B2 O4 Sr1 (Cccm) by r²SCAN → unit-cell volume (Z = 4) 300.6 Å³, volume per atom 10.73 Å³
ordered AlAs0.25P0.75 (Pm) by GGA-PBE → unit-cell volume (8 atoms) 177.9 Å³
vanadium molybdenum oxide V2MoO7 (P-1) by r2SCAN+U+rVV10 → unit-cell volume 209.0 Å³, number of atoms in the cell 20, volume per atom 10.45 Å³
Ni2 O6 Sb1 Sc1 (R3) by r2SCAN+U → unit-cell volume (hexagonal axes, 30 atoms) 326.1 Å³